DFT results

We ran the RPA on formation and cohesion (on r²SCAN's orbitals) on Pd4Au4Cd in I4/mmm and found that its atomisation energy per atom within the random phase approximation (RPA) is 3.36 eV/atom and its energy of formation from the elements within the RPA is -0.20 eV/atom.
When Zn2Sr3Ge2 in C2/m is calculated with DFT (r2SCAN), the volume is 27.2 A^3/atom.
We ran hybrid DFT (HSE06) on copper aluminate in I41/amd and found that its electronic part of the relative permittivity (εel) is 3.57, its refractive index is 1.89, its optical anisotropy Δn is 0.014, its reflectance R (hν < Eg) is 0.095 and its electronic polarizability αe is 7.19 Å³ per formula unit.
When AgBiSnS3 in P21/m is calculated with r²SCAN+SOC (remark: The undoped crystal's own electrons and holes change the coefficient by 10 μV/K or more up to 10¹⁸ per cm³ at 900 K, and the second set's often at heavier doping and lower temperature too. Those values hang on the gap, and on giving electrons and holes the same relaxation time. r2SCAN usually makes a gap too narrow. HSE06 gives these bands a gap of 1.23 eV), the intrinsic charge-carrier density (ni, 600 K) is 1.5e+16 cm^-3 and the intrinsic charge-carrier density (ni, 900 K) is 6.9e+17 cm^-3.